DFT results

[DFT-r2SCAN] NbCoGe (space group Pnma): magnetic moment = 0.0 μ_B/atom